Task: estimate the r²SCAN result for perovskite-type Mn4C (space group Pm-3m) (+2.4% uniaxial strain along [001]).
Answer: magnetic moment 2.52 μB/atom

Task: estimate the AM05 result for Zr3AlN (space group No. 63).
Answer: density of states within about 0.4 eV of the Fermi level 0.621 states/eV per atom

Task: estimate the r²SCAN with HSE06 band edges result for the Cr3Si/AlGaAs2 (110) metal-semiconductor junction (remark: this method failed a lab check: a barrier's change between two contacts on one III–V crystal; this method failed a lab check: a barrier's change between two nitrides or other such compounds on Si or Ge).
Answer: electron barrier 0.615 eV and hole barrier 1.12 eV

Task: estimate the r²SCAN result for Li4RuSbO6 (space group No. 5).
Answer: mean Bader basin volume (Li) 3.0 Å³, mean Bader basin volume (Ru) 11.9 Å³, mean Bader basin volume (Sb) 8.9 Å³ and mean Bader basin volume (O) 13.4 Å³

Q: What does r²SCAN+rVV10 give for C15H7NO3S (space group P-1)?
A: The energy above hull is 426 meV/atom, the cohesive energy is 5.46 eV/atom and the density is 1.64 g/cm³.

Task: estimate the r²SCAN with spin–orbit coupling result for Sc12Fe6Sb (space group No. 204).
Answer: spin magnetisation 0.23 T

Task: estimate the r²SCAN result for orthorhombic lithium magnesium nitride (300 K).
Answer: frequency below which heat is carried in 100 nm grains (50%) 155 cm-1 and frequency below which heat is carried in 100 nm grains (90%) 326 cm-1

Q: What does r²SCAN with spin–orbit coupling give for ZrCo4Si2 (space group No. 136)?
A: The orbital moments (spins along c, Co) is 0.065 μB and the orbital moments (spins along a, Co) is 0.058 μB.

Task: estimate the r²SCAN result for BaCaPuO6 (space group No. 163).
Answer: electron density of states mass 36 m_e, effective density of conduction states at 300 K 5.5e+21 per cm³, distance to the next conduction band 0.00 eV, hole mass 7.9 m_e, hole density of states mass 10 m_e and effective density of valence states at 300 K 8e+20 per cm³

Q: What does r²SCAN give for Ca 2p in CaMn3V4O12 (space group No. 12) (reference: calcium, in space group 225)?
A: The binding energy from the Fermi level is 346.30 eV, the binding energy shift is 0.10 eV, the initial state part of the shift is -1.60 eV and the screening part of the shift is 1.70 eV.

Q: What does r²SCAN+rVV10 with HSE06 band edges give for N on the S site in molybdenum sulfide selenide (space group No. 187) (at the defect's most favorable μ limit) (remark: further charges may be stable)?
A: The formation energy with Fermi level in mid gap is 1.40 eV.

Q: What does HSE06 give for AgInS2O8 (space group No. 12)?
A: The onset of strong absorption (10 per μm) is 7.367 eV, the reflectance at 589 nm is 5.751 %, the refractive index at 589 nm is 1.631, the extinction coefficient at 589 nm is 0.000, the refractive index at 193 nm is 1.768 and the extinction coefficient at 193 nm is 0.046.

Q: What does BEEF-vdW give for HfTiTe4 (space group No. 12)?
A: The computed band gap is 0.00 eV.

Task: estimate the r²SCAN result for calcium borohydride borate (space group No. 36).
Answer: electron density of states mass 0.98 m_e, effective density of conduction states at 300 K 2.4e+19 per cm³, distance to the next conduction band 0.42 eV, hole mass 2.9 m_e, hole density of states mass 3.1 m_e and effective density of valence states at 300 K 1.4e+20 per cm³

Q: What does r²SCAN+rVV10 with HSE06 band edges give for N on Se's site in Mg3HgSe4 (space group P-43m) (in the growth that favours it most) (remark: further charges may be stable)?
A: The formation energy with Fermi level in mid gap is 3.28 eV.

Q: What does r²SCAN+rVV10 give for BaZr2Se4 (space group No. 63)?
A: The quadrupole coupling size (Zr) is 14.4 MHz and the highest NQR line (Zr) is 3.87 MHz.

Task: estimate the PBEsol result for Rb2GeCl4 (space group No. 12) (remark: doubtful).
Answer: electron effective mass 0.76 m_e

Q: What does r²SCAN with HSE06 band edges give for Pr on Mg's site in Mg2SnSiP4 (space group I-4) (site 2c at 0 0.5 0.25, in the growth that favours it most)?
A: The formation energy with Fermi level in mid gap is 1.66 eV.

Task: estimate the r²SCAN result for FeTi4S8 (space group No. 12).
Answer: magnon bandwidth 78 meV

Q: What does r²SCAN give for NiIr2Zn5 (space group No. 139)?
A: The states at the Fermi level per eV per atom of its element (Ni 3d) is 0.36, the states at the Fermi level per eV per atom of its element (Ir 5d) is 0.41 and the states at the Fermi level per eV per atom of its element (Zn 3d) is 0.012.

Task: estimate the r²SCAN result for PbAl2Sb2O7 (space group No. 155).
Answer: field gradient Vzz (Pb) -5.89 ×10²¹ V/m², field gradient's asymmetry (Pb) 0.00, field gradient Vzz (Al) -0.48 ×10²¹ V/m², field gradient's asymmetry (Al) 0.00, quadrupole coupling size (Al) 1.70 MHz and highest NQR line (Al) 0.511 MHz

Task: estimate the r²SCAN result for LaRhGa4Ge2 (space group P4/mmm).
Answer: elastic constant (C11) 127 GPa, elastic constant (C12) 80.4 GPa, elastic constant (C13) 74.0 GPa, elastic constant (C33) 134 GPa, elastic constant (C44) 42.0 GPa and elastic constant (C66) 22.3 GPa

Q: What does LDA give for C4H9PO4S (space group No. 7) (uniaxially strained by +3% along [001]) (remark: doubtful)?
A: The electron effective mass is 4.39 m_e.

Task: estimate the r²SCAN+U result for TlMn4O8 (space group C2/m).
Answer: magnetic moment 1.00 μB/atom

Task: estimate the r²SCAN result for G-phase Mg6Ni16Si7.
Answer: highest phonon frequency 435 cm-1, mean phonon frequency 238 cm-1, Debye temperature of the mean phonon frequency 457 K, widest phonon gap 32 cm-1, zero point energy 44.3 meV/atom and isochoric specific heat at 298 K 0.501 J/(g K)

Q: What does r²SCAN give for MgAu2Ge (space group No. 11)?
A: The states at Fermi level with spin-orbit coupling is 0.30 per eV per atom.

Q: What does r²SCAN+rVV10 shifted to the HSE06 gap give for defect chalcopyrite cadmium indium telluride?
A: The computed onset above band gap is 0.05 eV, the onset of direct absorption at 10 per μm is 2.52 eV, the direct absorption at 589 nm is 4.4 per μm and the efficiency of an ideal solar cell 0.5 μm thick by direct absorption is 27.1 %.

Q: What does r²SCAN with HSE06 band edges give for Be on the B site in Ba2BN2F (space group No. 62) (at the defect's most favorable μ limit)?
A: The formation energy with Fermi level at valence band top (charge 0) is 1.90 eV and the formation energy with Fermi level at valence band top (charge -1) is 2.91 eV.

Q: What does r²SCAN give for RbScCr2O8 (space group C2/m)?
A: The strongest infrared line is 849 cm-1, the strongest infrared line's intensity is 3056 km/mol, the total infrared intensity is 10728 km/mol and the highest polar longitudinal frequency is 1040 cm-1.

Q: What does HSE06 give for Cs2ThSnS4 (space group No. 10)?
A: The mean distance from the Cs site to its 6 nearest neighbours is 3.526 Å.

Q: What does LDA give for CsZnI3 (space group Cmc21) (at 6 GPa)?
A: The volume is 31.7 Å³/atom.

Task: estimate the r²SCAN+U+rVV10 result for Cs3HgMn2Cl9 (space group No. 166).
Answer: Neel temperature 24 K, mean field temperature 72 K and Curie Weiss temperature -82 K